First-principles data

Crystal; Symmetry; Method; Result
CsCuZrS3; Cmcm; r2SCAN0; enthalpy of formation -1.59 eV atom⁻¹
TiSiO4; I41/a; DFT-PBEsol; "lowest zone-center optical phonon frequency (negative if imaginary) 225.4 cm-1; ⟨ε∞⟩ 6.194; zero-frequency electronic refractive index (directional average) 2.489; Δn (ne − no) -0.040"